First-principles data

When Ti₁₂Cu₃Ni (space group I4/mmm, #139) (+2% uniaxial strain along [110], other dimensions held) is calculated with HSE06, the theoretical bandgap is 0.00 eV.
We ran r2SCAN on Ca4Au3Sb (space group I4/mmm) and found that its theoretical bandgap is 0.00 eV.
We ran HSE06 on ScIn2AlO6 (space group R3) and found that its theoretical bandgap is 4.23 eV.
When KSrInAs₂ (space group C2/m, #12) is calculated with HSE06, the theoretical bandgap is 0.78 eV.
We ran HSE06 on a freestanding sheet of WMo₂S₆ (+4.5% biaxial strain in its plane) and found that its theoretical bandgap is 1.12 eV.
We ran LDA on ordered AlP₀.₇₅As₀.₂₅ (space group I-42m, #121) (+2.4% uniaxial strain along [001], other dimensions held) and found that its theoretical bandgap is 1.22 eV.
When CsGaAsH (space group P3m1) is calculated with HSE06, the theoretical bandgap is 1.74 eV.
When GaAl3N2Bi2 (space group Cmm2) (on the lattice of GaAl3N2Sb2) is calculated with HSE06, the theoretical bandgap is 0.00 eV.
When Sr₂SbBr (space group R-3m, #166) is calculated with HSE06, the theoretical bandgap is 1.60 eV.
We ran r2SCAN on Sc₃Sn₅ (space group Fddd, #70) and found that its theoretical bandgap is 0.00 eV.
We ran PBEsol+DMFT on ScNi₂Si₃ (space group I4/mmm, #139) (+1% uniaxial strain along [100]) and found that its theoretical bandgap is 0.00 eV.
We ran HSE06 on RhRu6Pt (space group P-6m2) and found that its theoretical bandgap is 0.00 eV.
When CuNiO₂ (space group R-3m, #166) is calculated with HSE06, the theoretical bandgap is 0.00 eV. Experiment gives CuNiO2 (phase not stated) a band gap of 2.4 eV (sol-gel film on p-Si).
We ran LDA+SOC on Ta4MoC4 (space group I4/m) and found that its theoretical bandgap is 0.00 eV.
We ran HSE06 on ScZn₃GaO₆ (space group R3m, #160) and found that its theoretical bandgap is 3.40 eV.
We ran HSE06 on Zr2ON2 (space group P1) and found that its theoretical bandgap is 2.86 eV.